Within DD-RSH-CAM, Zn8SeTe7 (space group P3m1) is found to have a computed maximum bandgap in the neighbourhood of the Fermi energy of 2.021 eV and a computed E$_{LUMO}$ − E$_{HOMO}$ of 2.021 eV.

Within r2SCAN with HSE06 band edges, a La$_\text{Sr}$ center in MgSrP$_{3}$O$_{2}$N$_{5}$ (space group P2$_{1}$/c, monoclinic) (in the growth that favours it most) (remark: further charges may be stable) is found to have a midgap formation energy of 0.35 eV.

cubic Laves phase Ir$_{2}$Sr was studied in r2SCAN meta-GGA, where its nearest-neighbour Ir–Ir distance equals 2.72 Å and its d$_{NN}$(Sr–Ir) equals 3.19 Å.

Within r2SCAN meta-GGA, Sr2CaCu (space group Cmcm) is found to have a Bader partial charge averaged over Sr sites of 0.97 e, a Bader partial charge averaged over Ca sites of 0.47 e and a Bader partial charge averaged over Cu sites of -2.42 e.

Tl2Cd3PuF12 (space group R-3m) was studied in r2SCAN+U, where its magnetic moment per atom equals 0.22 μB per atom.

Br on As's site in zinc-blende GaAs (space group F-43m) was studied in r2SCAN with HSE06 band edges (remark: further charges may be stable), where its number of unpaired electrons (q = +2) equals 0.00 and its number of unpaired electrons (q = +1) equals 1.

The (12-32) surface of CaTiO3 (space group R-3c) was studied in r2SCAN meta-GGA, where its surface formation energy equals 1.27 J m⁻².

Within r2SCAN meta-GGA, Pt$_{4}$La$_{2}$GeSi$_{3}$ (space group P-4m2, tetragonal) (remark: metallic, and in good metals electrons carry most of the heat) is found to have a B/G of 2.78, a P-wave velocity V$_{P}$ of 4.52 km s⁻¹, a transverse sound velocity of 2.23 km s⁻¹, an average acoustic velocity of 2.50 km s⁻¹, a Θ$_{D}$ of 281 K and a minimal lattice thermal conductivity (k$_{min}$) of 0.71 W/m·K.

Within r2SCAN with HSE06's shift, non-crystalline Sb$_{60}$Te$_{20}$Se$_{20}$ (remark: a learned potential made the glass) is found to have an index of refraction at 1550 nm of 5.270.

HfS$_{3}$ (space group P2$_{1}$/m, monoclinic) was studied in r2SCAN+D4, where its sliding energy barrier equals 2.77 meV/Å^2 and its sliding energy barrier (higher value if there are two interlayer gaps) equals 2.77 meV/Å^2.

LaCaPTe (space group R3m, rhombohedral) was studied in r2SCAN+rVV10, where its slope of E$_{g}$ versus pressure equals -44.6 meV/GPa, its computed slope of E$_{g}$ versus the natural logarithm of volume equals 2.47 eV, its computed direct-gap volume deformation potential a$_{V}$ equals 2.05 eV and its bulk modulus B equals 55.4 GPa.

AlCr$_{6}$V$_{5}$ (space group Immm, orthorhombic) was studied in r2SCAN meta-GGA, where its Bader partial charge averaged over V sites equals 0.44 e, its Bader partial charge averaged over Cr sites equals -0.42 e and its Bader partial charge averaged over Al sites equals 0.34 e.

Within r2SCAN meta-GGA, RhY$_{2}$Ge (space group P2$_{1}$/m, monoclinic) is found to have a computed band gap of 0.00 eV.

Within ωB97X, a La$_\text{Y}$ center in YF$_{3}$ (space group P-3c1, trigonal) (1 in 6) is found to have a computed maximum bandgap in the neighbourhood of the Fermi energy of 15.45 eV and a computed E$_{LUMO}$ − E$_{HOMO}$ of 15.45 eV.

WK$_{2}$Br$_{2}$Cl$_{4}$ (space group I4/m, tetragonal) was studied in r2SCAN+U+rVV10, where its site-averaged W spin moment (incl. induced contributions) equals 2 Bohr magnetons.

Within r2SCAN meta-GGA, GaBaGe (space group P6$_{3}$/mmc, hexagonal) is found to have an average imaginary part of the interband relative permittivity (800–2500 nm) of 9.8.

Within r2SCAN meta-GGA, Be$_{3}$ZnKF$_{9}$ (space group P-6c2, hexagonal) is found to have a bulk modulus of 53 GPa.

Within r2SCAN+rVV10 with HSE06 band edges, the P-3m1 HfS$_{2}$(0001)/Pnma GeS(100) heterojunction is found to have an E$_{v}$(HfS$_{2}$) - E$_{v}$(GeS) of -1.25 eV and an E$_{c}$(HfS$_{2}$) - E$_{c}$(GeS) of -1.09 eV.

Within HSE06 hybrid DFT, Zn$_{2}$HgMgTe$_{2}$Se$_{2}$ (space group P1, triclinic) is found to have an atomic volume of 28.4 Å3/atom.

CaCeReH6 (space group F-43m) was studied in r2SCAN meta-GGA, where its local magnetic moment on Ce equals 0.96 Bohr magnetons.

Within r2SCAN+rVV10, HfAuBa$_{2}$Se$_{5}$ (space group Cmc2$_{1}$, orthorhombic) is found to have a Fermi-level DOS including spin-orbit effects of 0.18 per eV per atom.

Hg$_{2}$MgS$_{3}$ (space group Imm2, orthorhombic) was studied in r2SCAN meta-GGA, where its formation energy per atom equals -0.70 eV per atom.

Within vdW-DF3-opt2, NbTeSe (space group R3m, rhombohedral) is found to have a sliding energy barrier of 2.64 meV/Å^2 and a sliding energy barrier (higher value if there are two interlayer gaps) of 2.64 meV/Å^2.

Within r2SCAN meta-GGA, ZnBa$_{3}$O$_{4}$ (space group R-3c, rhombohedral) (at 300 K) is found to have a lattice heat conductivity of 1.9 W/m·K, a lattice thermal conductivity κ$_{pure}$ of isotopically pure material of 1.9 W/m·K, a lattice thermal conductivity of a polycrystal with 100 nm grains of 1.6 W/m·K, a phonon thermal diffusivity D$_{ph}$ of 0.96 mm²/s, a heat capacity at constant volume (C$_{v}$) of 1.99 MJ/(m³ K) and a heat-capacity-weighted mean anharmonic linewidth relative to frequency (%) of 4.8.